Computed values

Within HSE06, TaWMo4 (Cmmm) (-1% biaxial strain in the (010) plane) is found to have a lowest zone-center optical phonon frequency (negative if imaginary) of 145.2 cm^-1. Within HISS, Al4Ag (I4/mmm, no. 139) is found to have a lowest zone-center optical phonon frequency (negative if imaginary) of 64.16 cm^-1.